We ran HSE on SrPtSi3 [I4mm] and found that its cell volume V is 183.7 Å³ and its number of formula units Z is 2. When MgCd4S5 [Imm2] is calculated with r²SCAN, the unit cell volume is 496.2 Å³ and the number of atoms in the cell is 20. When Ca2LaYGa4Si4 [C2/m] is calculated with r²SCAN, the unit cell volume (24 atoms) is 516.2 Å³. When In2CO [R-3m] is calculated with MACE-MPA-0 (machine-learned potential), the unit-cell volume (hexagonal axes, 24 atoms) is 370.6 Å³.